DFT (r2SCAN) run on tetragonal K2BaTa2O7 (space group #139) finished: energy above hull = 0.0 meV/atom, cohesive energy = 6.29 eV/atom, density = 6.48 g/cm³, formation energy with spin-orbit coupling = -2.989 eV/atom